Calculated properties

At the HSE06 level, scandium monogermanide (ScGe) [No. 63] shows a lowest ω_opt(Γ) (< 0 if imaginary) of 115.6 cm^-1.
According to MACE-MPA-0 (machine-learned potential), Ag1 Co1 Ga1 Zn1 [No. 216] has a lowest ω_opt(Γ) (< 0 if imaginary) of 104.7 cm^-1.
According to HSE06, Ba2MnTeO6 [Fm-3m] (-0.75% biaxial strain in the (001) plane) (remark: not the ground state) has a lowest ω_opt(Γ) (< 0 if imaginary) of 93.22 cm^-1.
At the r²SCAN level, ScInGa2N4 [P3m1] (at 3 GPa) shows a lowest ω_opt(Γ) (< 0 if imaginary) of 76.82 cm^-1, a mean phonon thermal conductivity κ_ph at a temperature of 300 K of 52.84 W/m·K, a lattice contribution to the thermal conductivity normal to the c axis at room temperature of 65.31 W/m·K, a c-axis component of the lattice thermal conductivity tensor at room temperature of 27.89 W/m·K and a lattice thermal conductivity (κ_xx + κ_yy + κ_zz)/3 at room temperature with one isotope per element of 55.11 W/m·K.
At the PBEsol level, GaAlB2N4 [R3m] (+0.5% biaxial strain in the (0001) plane) shows a lowest ω_opt(Γ) (< 0 if imaginary) of 122.1 cm^-1, a mean phonon thermal conductivity κ_ph at a temperature of 300 K of 23.01 W/m·K, a lattice contribution to the thermal conductivity normal to the c axis at room temperature of 26.57 W/m·K and a lattice thermal conductivity (κ_xx + κ_yy + κ_zz)/3 at room temperature with one isotope per element of 23.63 W/m·K.
At the PBEsol level, Al2 Ga1 In5 O12 [No. 1] shows a lowest ω_opt(Γ) (< 0 if imaginary) of 106.7 cm^-1, a direction-averaged optical dielectric constant of 4.418 and a n_∞ (orientational average) of 2.102.
According to r²SCAN, magnesium tetraphosphide (MgP4) [No. 14] has a lowest ω_opt(Γ) (< 0 if imaginary) of 128.0 cm^-1, a mean phonon thermal conductivity κ_ph at a temperature of 300 K of 7.911 W/m·K and a lattice thermal conductivity (κ_xx + κ_yy + κ_zz)/3 at room temperature with one isotope per element of 7.981 W/m·K.
At the PBEsol level, Ag1 Cl4 Cs5 [No. 139] (uniaxial strain ε = +1.6% along [001]) shows a lowest ω_opt(Γ) (< 0 if imaginary) of 16.29 cm^-1.
According to r²SCAN, Cd3 Hg1 Se4 [No. 160] has a lowest ω_opt(Γ) (< 0 if imaginary) of 20.47 cm^-1.
According to PBEsol, SrCaFe4Ge4 [Cmmm] has a lowest ω_opt(Γ) (< 0 if imaginary) of 47.40 cm^-1.
According to r²SCAN, Nb4 Rh4 Sb1 Sn3 [No. 215] (under biaxial strain of -1% in the (111) plane) has a lowest ω_opt(Γ) (< 0 if imaginary) of 73.45 cm^-1.
At the r²SCAN level, antiperovskite Ca3SnO (under biaxial strain of -0.75% in the (111) plane) shows a lowest ω_opt(Γ) (< 0 if imaginary) of 96.36 cm^-1.
According to PET-OMAD-S+D3(BJ) (machine-learned potential), As1 Ca1 Cd1 Cl1 [No. 166] (in the CaZnAsCl lattice) has a lowest ω_opt(Γ) (< 0 if imaginary) of 59.55 cm^-1.
According to r²SCAN, Al2 As1 B1 P2 [No. 119] (uniaxial strain ε = +1% along [100]) has a lowest ω_opt(Γ) (< 0 if imaginary) of 107.6 cm^-1, a mean phonon thermal conductivity κ_ph at a temperature of 300 K of 28.99 W/m·K, a lattice contribution to the thermal conductivity normal to the c axis at room temperature of 33.72 W/m·K and a lattice thermal conductivity (κ_xx + κ_yy + κ_zz)/3 at room temperature with one isotope per element of 29.13 W/m·K.
At the r²SCAN level, B1 Ga4 P4 Sb1 [No. 160] (at 6 GPa) shows a lowest ω_opt(Γ) (< 0 if imaginary) of 38.03 cm^-1.
According to PBEsol, C2 Ca1 N2 Se2 [No. 15] (uniaxial strain ∥ [010]: +3.6%, transverse dimensions constant) has a lowest ω_opt(Γ) (< 0 if imaginary) of 35.31 cm^-1.